BaIn2Zn2 in No. 129
functional: r2SCAN
energy above the hull (EAH): 49 meV per atom
atomisation energy per atom: 2.35 eV/atom
DOS(EF): 0.41 per eV per atom
Sommerfeld parameter γ from the bare DOS at EF: 4.85 mJ/(mol K²)
ρ: 6.48 g/cm³

BaGeO4Sr in No. 19
functional: r2SCAN
vibrational entropy at 50 K: 18.2 J/(mol K)
vibrational entropy at 100 K: 59.5 J/(mol K)
vibrational entropy at 200 K: 130.2 J/(mol K)
vibrational entropy at 298 K: 182.7 J/(mol K)
vibrational entropy at 600 K: 290.5 J/(mol K)
vibrational entropy at 1000 K: 376.6 J/(mol K)

Sc3Zr2TiCo6 in Cmmm, -1.2% biaxial strain in the (001) plane
functional: PBEsol+DMFT
γ: 48.54 mJ/(mol K²)

GaAl5Sb6 in Pmm2
functional: PBEsol
wavenumber of the lowest-lying optical phonon at the Brillouin zone centre (negative if imaginary): 45.08 cm⁻¹
linear CTE α_avg (300 K): 3.823 ppm/°C
mean Gruneisen parameter ⟨γ⟩ (300 K): 0.471
constant-pressure heat capacity at 300 K: 275.8 J/(mol K)
absolute entropy at 298.15 K: 414.8 J/(mol K)

BaF5Ni in No. 19
functional: r²SCAN+U
heat capacity Cv at 50 K: 32.9 J/(mol K)
heat capacity Cv at 100 K: 75.6 J/(mol K)
heat capacity Cv at 200 K: 126.0 J/(mol K)
heat capacity Cv at 298 K: 147.7 J/(mol K)
heat capacity Cv at 600 K: 166.6 J/(mol K)
heat capacity Cv at 1000 K: 171.5 J/(mol K)

Ba2CaCr2O6 in No. 139
functional: r²SCAN+U
vibrational entropy at 50 K: 14 J/(mol K)
vibrational entropy at 100 K: 59 J/(mol K)
vibrational entropy at 200 K: 161 J/(mol K)
vibrational entropy at 298 K: 244 J/(mol K)
vibrational entropy at 600 K: 417 J/(mol K)
vibrational entropy at 1000 K: 552 J/(mol K)

cubic perovskite O3SiSr
functional: a learned potential, harmonic, on a structure that the potential relaxed and DFT didn't
MLIP ratio of the top to the bottom of the first phonon gap (1 if gapless): 1.03
vibrational zero-point energy calculated with a machine learning force field: 77.7 meV per atom
vibrational entropy at 298 K from a machine-learning potential: 72.5 J/(mol K)
lab value: O3SiSr (C2/c): standard entropy = 96.6 J/(mol K) (298 K)

Ga2La4Mg in No. 166
functional: r2SCAN
energy above the hull (EAH): 63 meV per atom
atomisation energy per atom: 3.70 eV/atom
DOS(EF): 0.94 per eV per atom
Sommerfeld parameter γ from the bare DOS at EF: 15.47 mJ/(mol K²)
ρ: 5.71 g/cm³

ZnCrO3 in R-3
functional: PBEsol+DMFT
γ: 51.10 mJ/(mol K²)

PtCo2CuAl4 in I4/mmm
functional: PBEsol+DMFT
γ: 19.408 mJ/(mol K²)

anti-CdI2-type OTi2, under +2.25% shear between [0001] and [1-100]
functional: PBEsol+DMFT
γ: 3.045 mJ/(mol K²)

AgMg11Sr in No. 12
functional: r2SCAN
energy above the hull (EAH): 9 meV per atom
atomisation energy per atom: 1.88 eV/atom
DOS(EF): 0.48 per eV per atom
Sommerfeld parameter γ from the bare DOS at EF: 14.7 mJ/(mol K²)
ρ: 2.47 g/cm³